First-principles data

crystal; space group; theory; result
Hg₈AlSbSi₂Te₁₆; P-4; r2SCAN+rVV10; cell volume V (Z = 1) 917.3 Å³
BaCo₂B₂; I4/mmm; PBEsol; "cell volume V 145.2 Å³; number of formula units Z 2"
InGaN₂; P-4m2; GFN1-xTB (tight binding); "cell volume V 59.32 Å³; number of formula units Z 1; volume per atom 14.83 Å³"
Zr₂C; P-3m1; MS-PBEl; "cell volume V (Z = 1) 52.33 Å³; volume per atom 17.44 Å³"
Co; P6/mmm; MEAM (force field); "cell volume V 33.50 Å³; number of atoms in the cell 3"
monoclinic V₂O₃; -; r²SCAN; "cell volume V (Z = 4) 198.0 Å³; volume per atom 9.900 Å³"
Sc₂CoAl₃; P6₃/mmc; PBEsol; "cell volume V 194.7 Å³; number of formula units Z 2"
Sm₂Ti₂O₅S₂; I4/mmm; LAK; cell volume V (Z = 2) 346.1 Å³
KNiUS₃; Cmcm; r²SCAN; "cell volume V (24 atoms) 554.4 Å³; volume per atom 23.10 Å³"
Cs₄CoFe₄AlGe₆O₂₄; P-1; r2SCAN+U; "cell volume V (80 atoms) 1398 Å³; volume per atom 17.48 Å³"
Cu₃Si₂; R-3m; PET-OMAD-S (machine-learned potential); "cell volume V (hexagonal axes) 182.9 Å³; number of formula units Z 3"
CaTiN₂; Pmmn; PET-OMAD-S (machine-learned potential); "cell volume V 105.0 Å³; number of atoms in the cell 8"
WZrS₄; I-4; MACE-MPA-0 (machine-learned potential); "cell volume V (Z = 2) 319.7 Å³; volume per atom 26.64 Å³"
ZnPbF₆; P4/mmm; PBE+D3(BJ); "cell volume V 147.6 Å³; number of atoms in the cell 8"
LuScO₃; P3m1; PBE; cell volume V (5 atoms) 60.09 Å³
Rb₂MgCdAs₂; P-4m2; PBEsol; "cell volume V 169.8 Å³; number of formula units Z 1; volume per atom 28.31 Å³"
Mo₃Mn; Cmmm; r2SCAN+rVV10; cell volume V (Z = 2) 119.0 Å³
K₂GeSi₆O₁₅; Cc; r²SCAN; cell volume V (Z = 4) 1277 Å³
Cd₂HgS₂Te; I-4m2; PBEsol; cell volume V (Z = 2) 334.0 Å³
ZnTeO₄; Pnma; PBE; cell volume V (24 atoms) 338.1 Å³
InAl₃N₃Sb; P3m1; rev-vdW-DF2; "cell volume V (Z = 1) 120.6 Å³; volume per atom 15.08 Å³"
CoNi₆N; R-3; r²SCAN; "cell volume V (hexagonal axes) 244.1 Å³; number of formula units Z 3"
Rb2CuAuC4; P4/mmm; PBEsol; cell volume V (Z = 1) 199.4 Å³
MoCl2F; C2/m; r2SCAN+rVV10; cell volume V (16 atoms) 320.5 Å³